Simulation summary

PBE predicts that zirconium(IV) nitride (space group I4̄3d) has a unit-cell volume of 449.9 Å³ and a number of atoms in the cell of 28.

r2SCAN+D3(BJ) predicts that Sn₃SSe₃Te₂ (space group P3m1) has a cell volume V of 248.9 Å³ and a number of atoms in the cell of 9.

r²SCAN predicts that RaSr₄O₅ (space group C2/m) has a conventional cell volume of 369.9 Å³, a number of formula units Z of 2 and a volume per atom of 18.49 Å³.

r2SCAN+rVV10 predicts that BaTa₂Se₄ (space group Pbcm) has a cell volume V of 692.7 Å³ and a number of atoms in the cell of 28.

r²SCAN predicts that Ba₃OsO₆ (space group P1̄) has a unit-cell volume (10 atoms) of 167.7 Å³ and a volume per atom of 16.77 Å³.

LDA predicts that cubic PbTiO3 (space group Pm-3m) has a cell volume (5 atoms) of 59.24 Å³ and a volume per atom of 11.85 Å³.

PBE gives NaCa₂V₃O₁₀ (space group P4/mmm) a unit-cell volume (16 atoms) of 196.3 Å³.

PET-OMat-S (machine-learned potential) gives hafnium digermanide (space group Fddd) a conventional cell volume of 430.6 Å³ and a number of atoms in the cell of 24.

r2SCAN+rVV10 predicts that Ca₂PtAl (space group R3m) has a volume of the unit cell (hexagonal axes) of 347.5 Å³, a number of atoms in the cell of 12 and a volume per atom of 28.96 Å³.

PET-OMat-S (machine-learned potential) gives Nb4Zn3Al6Si3 (space group Pmm2) a volume of the unit cell (16 atoms) of 247.3 Å³.

BEEF-vdW gives stannite Ag₂ZnGeS₄ a unit cell volume of 361.5 Å³ and a number of formula units Z of 2.

BEEF-vdW predicts that Pd₁₄AgSb (space group P4/mmm) has a volume of the unit cell of 259.4 Å³ and a number of formula units Z of 1.

r²SCAN predicts that BGaAs₂ (space group P4̄m2) has a unit cell volume of 72.17 Å³ and a number of atoms in the cell of 4.

PET-MAD-S 1.6+D3(BJ) (machine-learned potential) gives silver cobalt oxide (space group R3̄m) a volume of the conventional unit cell (hexagonal axes) of 122.3 Å³ and a number of atoms in the cell of 12.

r2SCAN+rVV10 predicts that SrTiSb₂ (space group R3̄m) has a unit cell volume (hexagonal axes, Z = 3) of 335.9 Å³.

rev-vdW-DF2 gives ZrSn₃S₇Te (space group P3m1) a conventional cell volume of 288.3 Å³ and a number of atoms in the cell of 12.

r²SCAN predicts that ZrReSi (space group P6̄2m) has a conventional cell volume (Z = 3) of 144.2 Å³.

r2SCAN+D4 gives Ba₂HgO₂Br₂ (space group C2/m) a unit cell volume (14 atoms) of 367.9 Å³ and a volume per atom of 26.28 Å³.

r²SCAN predicts that Sr₂Pt₇ZnP₃ (space group I4̄m2) has a conventional cell volume of 450.8 Å³ and a number of formula units Z of 2.

r²SCAN predicts that RhCuZn₂ (space group I4/mmm) has a cell volume V of 103.3 Å³, a number of atoms in the cell of 8 and a volume per atom of 12.91 Å³.

PBEsol predicts that Sr2HfO3F2 (space group P4/nmm) has a unit cell volume (Z = 2) of 243.2 Å³ and a volume per atom of 15.20 Å³.

PBEsol gives LiLaGeP₂ (space group Pmmm) a conventional cell volume (5 atoms) of 94.19 Å³.

SevenNet-l3i5 (machine-learned potential) predicts that delafossite silver chromite (space group R3̄m) has a unit-cell volume (hexagonal axes, 12 atoms) of 151.8 Å³ and a volume per atom of 12.65 Å³.

r²SCAN predicts that Na₂HF (space group P4/mmm) has a unit cell volume of 50.45 Å³ and a number of formula units Z of 1.

r²SCAN gives Ti₂Mn₄Al₃ (space group P3̄m1) a unit cell volume of 127.8 Å³ and a number of formula units Z of 1.

PBEsol gives zinc tin arsenide (space group P4̄m2) a conventional cell volume of 100.2 Å³, a number of formula units Z of 1 and a volume per atom of 25.05 Å³.

r²SCAN predicts that VNiCuZn (space group P4mm) has a unit cell volume of 48.44 Å³ and a number of atoms in the cell of 4.

PBE gives HfSiO4 (space group P21/c) a volume of the unit cell of 123.1 Å³ and a number of atoms in the cell of 12.

PET-MAD-S 1.6+D3(BJ) (machine-learned potential) gives BaSiCl5F (space group I4mm) a unit-cell volume of 511.3 Å³ and a number of atoms in the cell of 16.

PBEsol gives MgZn3Se4 (space group Cm) a unit cell volume of 372.9 Å³ and a number of formula units Z of 2.

LDA gives VPd3Cu2 (space group P4/mmm) a conventional cell volume (6 atoms) of 77.25 Å³.

LDA predicts that ZnScIrPt (space group F-43m) has a volume of the conventional unit cell (16 atoms) of 233.4 Å³.